First-principles data

Compound	Symmetry	Method	Result
AgCdKSe$_2$	P2/c	optB88-vdW	volume of the conventional unit cell (Z = 2) 279.9 Å³
CaCuLaPt	Amm2	r2SCAN	volume of the conventional unit cell 194.2 Å³; number of formula units Z 2; volume per atom 24.27 Å³